Task: estimate the r2SCAN+rVV10 result for NbNiO3 in P-1.
Answer: net moment 0.00 μB/formula unit

Task: estimate the r2SCAN+rVV10 result for Sn2PuKBr8 in P2/m.
Answer: net moment 5.00 μB/formula unit

Task: estimate the r2SCAN result for HfMnIrAl in I-4m2.
Answer: net moment 0.00 μB/formula unit

Q: What does HSE06+D3 give for KLi2TaTe4 in I-42m?
A: The net moment is 0.00 μB/formula unit.